- InGa4N5 in I-4m2: revPBE+D3(BJ) unit cell volume 246.4 Å³, number of formula units Z 2, volume per atom 12.32 Å³
- Ta3Ir2PdGaAlIn in Pm: DFT-PBEsol unit cell volume (Z = 1) 143.4 Å³, volume per atom 15.94 Å³